When Ga2HfI6 [P21/c] is calculated with r2SCAN+rVV10, the unit cell volume (18 atoms) is 657.5 Å³.